Simulation summary

CrFr2I4 [#139] by r2SCAN+U+rVV10 => mean Bader basin volume (Fr) 45.0 Å³, mean Bader basin volume (Cr) 13.7 Å³, mean Bader basin volume (I) 49.4 Å³
Bi3Te2S [P-3m1] by r2SCAN+rVV10 => mean Bader basin volume (Bi) 29.1 Å³, mean Bader basin volume (Te) 40.2 Å³, mean Bader basin volume (S) 27.0 Å³
Al2NiSi [#62] by r2SCAN => mean Bader basin volume (Ni) 21.6 Å³, mean Bader basin volume (Al) 6.9 Å³, mean Bader basin volume (Si) 20.3 Å³
ordered Sr3In0.5Ga0.5 [#139] by r2SCAN => mean Bader basin volume (Sr) 39.4 Å³, mean Bader basin volume (In) 58.4 Å³, mean Bader basin volume (Ga) 53.1 Å³
Au6Ag6Sr [#71] by r2SCAN => mean Bader basin volume (Sr) 19.0 Å³, mean Bader basin volume (Ag) 18.4 Å³, mean Bader basin volume (Au) 20.5 Å³
RhZrGe2 [#55] by r2SCAN => mean Bader basin volume (Zr) 14.3 Å³, mean Bader basin volume (Rh) 17.2 Å³, mean Bader basin volume (Ge) 17.1 Å³
ZrTl2I8 [#12] by r2SCAN+rVV10 => mean Bader basin volume (Tl) 29.3 Å³, mean Bader basin volume (Zr) 14.3 Å³, mean Bader basin volume (I) 48.5 Å³
C14H28N2O6 [#2] by r2SCAN+rVV10 => mean Bader basin volume (C) 7.5 Å³, mean Bader basin volume (H) 5.7 Å³, mean Bader basin volume (O) 16.1 Å³, mean Bader basin volume (N) 10.8 Å³
CrKRb2F6 [#87] by r2SCAN+U => mean Bader basin volume (Rb) 25.2 Å³, mean Bader basin volume (K) 18.0 Å³, mean Bader basin volume (Cr) 7.4 Å³, mean Bader basin volume (F) 15.2 Å³
Pt7Fe3 [#12] by r2SCAN => mean Bader basin volume (Fe) 9.7 Å³, mean Bader basin volume (Pt) 16.7 Å³
ZnBiLiO4 [#74] by r2SCAN => mean Bader basin volume (Li) 3.5 Å³, mean Bader basin volume (Bi) 12.7 Å³, mean Bader basin volume (Zn) 8.9 Å³, mean Bader basin volume (O) 15.2 Å³
C13H12N2O5 [#2] by r2SCAN+rVV10 => mean Bader basin volume (C) 9.1 Å³, mean Bader basin volume (H) 6.1 Å³, mean Bader basin volume (O) 16.0 Å³, mean Bader basin volume (N) 8.3 Å³
Pt2Rh3B2 [#12] by r2SCAN => mean Bader basin volume (Rh) 13.8 Å³, mean Bader basin volume (Pt) 16.4 Å³, mean Bader basin volume (B) 5.9 Å³
In2VTe4 [P-3m1] by r2SCAN+rVV10 => mean Bader basin volume (In) 24.6 Å³, mean Bader basin volume (V) 13.8 Å³, mean Bader basin volume (Te) 41.9 Å³
C2H3N3OS [#2] by r2SCAN+rVV10 => mean Bader basin volume (C) 5.8 Å³, mean Bader basin volume (H) 3.0 Å³, mean Bader basin volume (O) 17.7 Å³, mean Bader basin volume (N) 14.1 Å³, mean Bader basin volume (S) 22.9 Å³
Cu3SbS4 [#215] by r2SCAN => mean Bader basin volume (Cu) 13.6 Å³, mean Bader basin volume (Sb) 20.6 Å³, mean Bader basin volume (S) 23.4 Å³
PuPdLi4O6 [#5] by r2SCAN+U => mean Bader basin volume (Li) 3.1 Å³, mean Bader basin volume (Pd) 11.0 Å³, mean Bader basin volume (Pu) 15.5 Å³, mean Bader basin volume (O) 14.0 Å³
FrCuCoS2 [I-4m2] by r2SCAN => mean Bader basin volume (Fr) 36.9 Å³, mean Bader basin volume (Cu) 13.0 Å³, mean Bader basin volume (Co) 12.5 Å³, mean Bader basin volume (S) 25.6 Å³
Nb2Tl5S4Cl9 [#71] by r2SCAN+rVV10 => mean Bader basin volume (Tl) 30.0 Å³, mean Bader basin volume (Nb) 11.7 Å³, mean Bader basin volume (S) 22.2 Å³, mean Bader basin volume (Cl) 27.8 Å³
C9H12N2O7S [#2] by r2SCAN+rVV10 => mean Bader basin volume (C) 8.8 Å³, mean Bader basin volume (H) 3.8 Å³, mean Bader basin volume (O) 17.3 Å³, mean Bader basin volume (N) 14.8 Å³, mean Bader basin volume (S) 5.2 Å³
Sn9In2Ba3 [#71] by r2SCAN => mean Bader basin volume (Ba) 29.7 Å³, mean Bader basin volume (In) 28.0 Å³, mean Bader basin volume (Sn) 33.5 Å³
Tl3Bi3NpS8 [R-3m] by r2SCAN+rVV10 => mean Bader basin volume (Tl) 30.6 Å³, mean Bader basin volume (Bi) 22.1 Å³, mean Bader basin volume (Np) 19.2 Å³, mean Bader basin volume (S) 29.5 Å³
SrK2Cl4 [#55] by r2SCAN+rVV10 => mean Bader basin volume (K) 21.0 Å³, mean Bader basin volume (Sr) 18.8 Å³, mean Bader basin volume (Cl) 36.2 Å³
Ni2AcLaSb2 [#164] by r2SCAN => mean Bader basin volume (La) 22.8 Å³, mean Bader basin volume (Ac) 26.2 Å³, mean Bader basin volume (Ni) 18.9 Å³, mean Bader basin volume (Sb) 30.8 Å³